PBE+D3(BJ) predicts that a freestanding sheet of beta-GaSe (4 layers) has an energy of cleavage of 0.30 J m⁻².
r²SCAN gives YMnOs (Imma) a formation enthalpy of -0.28 eV per atom.
GGA-PBEsol predicts that NaCl-type KBr has an a-axis lattice constant of 6.555 Å, a calculated density of 2.806 g/cm3, a mean distance to the closest neighbouring atom of 3.277 Å and a mean separation ⟨d⟩ between bromine and its 6 closest neighbors of 3.277 Å. In the lab, it shows a = 6.59 Å (298 K) and a density of 2.756 g/cm³ (single crystal).
GGA-PBE gives Be4RuNiTi2 (P4/mmm) a net magnetic moment μ of 0.00 μB/atom.